Simulation summary

Crystal  Space group  Method  Result
orthorhombic TiCuGe  Pnma  r²SCAN  λ 0.31; percentage of the electron-phonon coupling constant λ from the three lowest branches 17 %; Tc 0.00 K; superconducting critical temperature Tc (anisotropic calculation) 0.00 K; phonon-enhanced Sommerfeld coefficient 5.4 mJ/(K² mol of formula units); total DOS at the Fermi level (both spins) 0.59 per eV per atom
orthorhombic Cu3Si (tricopper silicide)  Pmmn  r²SCAN  λ 0.26; percentage of the electron-phonon coupling constant λ from the three lowest branches 23 %; Tc 0.00 K; superconducting critical temperature Tc (anisotropic calculation) 0.00 K; phonon-enhanced Sommerfeld coefficient 3.0 mJ/(K² mol of formula units); total DOS at the Fermi level (both spins) 0.25 per eV per atom
rhombohedral Pt3Te2  R32  r²SCAN  λ 0.26; percentage of the electron-phonon coupling constant λ from the three lowest branches 32 %; Tc 0.00 K; superconducting critical temperature Tc (anisotropic calculation) 0.00 K; phonon-enhanced Sommerfeld coefficient 5.0 mJ/(K² mol of formula units); total DOS at the Fermi level (both spins) 0.34 per eV per atom
tetragonal ZrMoN  P4/nmm  r²SCAN  λ 0.47; percentage of the electron-phonon coupling constant λ from the three lowest branches 27 %; Tc 1.6 K; superconducting critical temperature Tc (anisotropic calculation) 1.9 K; Tc (McMillan) 1.8 K; Allen–Dynes Tc 1.8 K
hexagonal Ni2HfSb  P63/mmc  r²SCAN  λ 0.48; percentage of the electron-phonon coupling constant λ from the three lowest branches 31 %; Tc 0.84 K; superconducting critical temperature Tc (anisotropic calculation) 1.1 K; Tc (McMillan) 0.94 K; Allen–Dynes Tc 0.96 K
rhombohedral Rh3Te8  R-3  r²SCAN  λ 0.35; percentage of the electron-phonon coupling constant λ from the three lowest branches 13 %; Tc 0.00 K; superconducting critical temperature Tc (anisotropic calculation) 0.41 K; phonon-enhanced Sommerfeld coefficient 11 mJ/(K² mol of formula units); total DOS at the Fermi level (both spins) 0.31 per eV per atom
Sc3As2Te  I4/mmm  r²SCAN  λ 0.23; percentage of the electron-phonon coupling constant λ from the three lowest branches 16 %; Tc 0.00 K; superconducting critical temperature Tc (anisotropic calculation) 0.00 K; phonon-enhanced Sommerfeld coefficient 5.5 mJ/(K² mol of formula units); total DOS at the Fermi level (both spins) 0.31 per eV per atom
hexagonal SrPdAs  P63/mmc  r²SCAN  λ 0.52; percentage of the electron-phonon coupling constant λ from the three lowest branches 25 %; Tc 1.0 K; superconducting critical temperature Tc (anisotropic calculation) 1.2 K; Tc (McMillan) 1.1 K; Allen–Dynes Tc 1.2 K
Ca3PtAl3Ge2  P-62m  PBEsol with spin–orbit coupling  λ 0.26; percentage of the electron-phonon coupling constant λ from the three lowest branches 14 %; Tc 0.00 K; superconducting critical temperature Tc (anisotropic calculation) 0.00 K; phonon-enhanced Sommerfeld coefficient 8.1 mJ/(K² mol of formula units); total DOS at the Fermi level (both spins) 0.30 per eV per atom
tetragonal LuFe4Al8  I4/mmm  PBEsol  EPC constant λ for minority-spin electrons 0.38; λtr (minority spin) 0.33
tetragonal CaGaN  P4/nmm  r²SCAN  λ 0.29; percentage of the electron-phonon coupling constant λ from the three lowest branches 47 %; Tc 0.00 K; superconducting critical temperature Tc (anisotropic calculation) 0.00 K; phonon-enhanced Sommerfeld coefficient 1.3 mJ/(K² mol of formula units); total DOS at the Fermi level (both spins) 0.14 per eV per atom